First-principles data

magnesium vanadium chloride (Mg₂VCl₆) (No. 12)
functional: derived from the RPA on the spins' coupling (on r²SCAN+U's orbitals)
remark: too small to rank the orders
lead of the best antiparallel order over parallel spins by the RPA: 0.6 meV per magnetic atom